KCd2InSe2S2 [Fmm2] was studied in DFT (PBEsol), where its v_t (polycrystal) equals 1.429 km/s and its Debye temperature Θ_D from the average sound velocity equals 157.4 K.
Within DFT (PBEsol), In2Al2PSb3 [P-4m2] is found to have a v_t (polycrystal) of 2.374 km/s and a Debye temperature Θ_D from the average sound velocity of 254.9 K.